When RuWTaC (P-6m2, No. 187) is calculated with PET-MAD-S 1.6 (machine-learned potential), the frequency of the lowest Γ-point optical mode (negative values denote imaginary frequencies) is 42.78 cm-1.